When Ti$_{3}$NbNi$_{2}$ in P4/mmm, No. 123 is calculated with PBEsol, the density of states within about 0.2 eV of the Fermi level is 1.281 states/eV per atom, the elastic constant C11 is 178.8 GPa, the elastic constant C12 is 185.6 GPa, the elastic constant C13 is 129.8 GPa, the elastic constant C33 is 185.3 GPa and the elastic constant C44 is 51.90 GPa.
We ran r2SCAN on MgNiRhAl in F-43m and found that its nearest neighbours (Mg–Ni) is 2.58 Å, its nearest neighbours (Mg–Rh) is 2.58 Å and its nearest neighbours (Ni–Al) is 2.58 Å.